{"formula": "SrNi4Ge6", "sg": "I-42m", "xc": "r2SCAN", "energy above hull [meV/atom]": 122, "cohesive energy [eV/atom]": 4.20, "states at Fermi level [per eV per atom]": 0.47, "unenhanced Sommerfeld coefficient [mJ/(mol K²)]": 12.1, "density [g/cm³]": 7.10}
{"formula": "AlCTaZr", "sg": "P-3m1", "xc": "r2SCAN", "energy above hull [meV/atom]": 102, "cohesive energy [eV/atom]": 6.85, "states at Fermi level [per eV per atom]": 0.32, "unenhanced Sommerfeld coefficient [mJ/(mol K²)]": 3.00, "density [g/cm³]": 8.22, "formation energy with spin-orbit coupling [eV/atom]": -0.640}